DFT results

YAl3O6 [C2/c] by r2SCAN+U, at the ground state's structure => predicted Ce³⁺ 5d level position below the host CBM 0.69 eV
Sr3SiO5 [P4/ncc], site: Sr1 by r2SCAN+U, at the ground state's structure => predicted Ce³⁺ 5d level position below the host CBM 1.39 eV
Ca2YB2N4Cl [P-3m1] by PBEsol, at the ground state's structure => predicted Ce³⁺ 5d level position below the host CBM 0.35 eV